r²SCAN gives the 237Np Mössbauer spectrum of NpRu2Si2 (I4/mmm, tetragonal) a Np isomer shift relative to NpAl2 of 8 mm/s.